formula	space group	functional	result
NV defect (q = −1) in 3C-SiC with one Sn atom in a back position and strain components of +0.6%, +0.6% and 0%	-	PBE (216 sites)	axial ZFS parameter 903.6 MHz; transverse anisotropy parameter E 48.8 MHz
FeAuSeI	I212121	DFT (PBE)	maximum magnetic moment on an individual atom 3.03 μB; net magnetization 0.00 T; magnitude of the spin polarisation P at the Fermi energy 0.0 %; magnetic energy difference ΔE = E_other − EFM (lowest-energy other order) -95 meV per magnetic atom